Calculated properties

We ran DFT-r2SCAN on the Ba-Sr-Zn-Sn compound BaSr₃Zn₄Sn₁₉ (space group R3m, no. 160) and found that its unit cell volume (hexagonal axes) is 2478 Å³, its number of formula units Z is 3 and its volume per atom is 30.59 Å³.
When Mg₄TiSiO₈ (space group F4̄3m, no. 216) is calculated with DFT-r2SCAN, the unit-cell volume is 555.9 Å³ and the number of formula units Z is 4.
When Sc₂GeO₅ (space group Pnnm, no. 58) is calculated with DFT-HSE06, the volume of the unit cell is 457.6 Å³, the number of atoms in the cell is 32 and the volume per atom is 14.30 Å³.
We ran rev-vdW-DF2 on VMo3Se7Te (space group P3m1) and found that its unit-cell volume (12 atoms) is 251.2 Å³.
When indium gallium aluminum phosphide (In₂Ga₃AlP₆) (space group P3m1, no. 156) is calculated with DFT-PBEsol, the conventional cell volume (12 atoms) is 262.2 Å³ and the volume per atom is 21.85 Å³.
When IrNi₃Ge₂Si₂ (space group Amm2, no. 38) is calculated with SevenNet-0 (machine-learned potential) (remark: doubtful: it relaxed to a cell whose proportions differ from the given one's by over 8%), the unit-cell volume is 209.5 Å³, the number of formula units Z is 2 and the volume per atom is 13.09 Å³.
When Ta₄ZrNbW₂Co₄ (space group Amm2, no. 38) is calculated with DFT-HSE06, the volume of the conventional unit cell (24 atoms) is 363.7 Å³ and the volume per atom is 15.15 Å³.
When thallium calcium oxide (Tl₂Ca₂O₅) (space group Cmc2₁, no. 36) is calculated with DFT-r2SCAN, the volume of the conventional unit cell is 508.3 Å³ and the number of formula units Z is 4.